Computed values

a (1 1 -1)-oriented MnF3 surface (C2/c) (F-terminated, with 2 F beneath) was studied in r2SCAN+U, where its calculated Eg(surface) equals 0.73 eV.